Computed values

Al4SiC4 (P63mc) by PET-OMAD-S (machine-learned potential) => lowest Γ-point phonon frequency excluding acoustic modes (imaginary reported as negative) 78.81 1/cm
Au(111) on Mo-ended Mo3Si(001) (A15 structure) by r²SCAN+rVV10 => interfacial work of separation 2.70 J m-2, work of adhesion (capped at twice the metal surface energy) 2.45 J m-2, wetting angle θ 0 °, interfacial distance 1.90 angstrom